First-principles data

1. C7H19Cl2CuN3 (P-1): r2SCAN+rVV10 mean Bader basin volume (N) 10.7 Å³, mean Bader basin volume (H) 5.7 Å³, mean Bader basin volume (Cu) 11.7 Å³, mean Bader basin volume (C) 7.9 Å³, mean Bader basin volume (Cl) 32.8 Å³
2. Dy7Ir2Te2 (Imm2): r2SCAN density 10.1 g/cm³
3. Ru34AlO2 (P-3m1): r2SCAN density 11.96 g/cm³, energy above competing phases 24 meV/atom, cohesive energy 6.26 eV/atom, states at Fermi level 0.72 per eV per atom
4. Ca5Pd6P6 (Pmma): r2SCAN elastic constant (C11) 122 GPa, elastic constant (C12) 52.0 GPa, elastic constant (C13) 54.7 GPa, elastic constant (C22) 187 GPa, elastic constant (C23) 99.4 GPa, elastic constant (C33) 197 GPa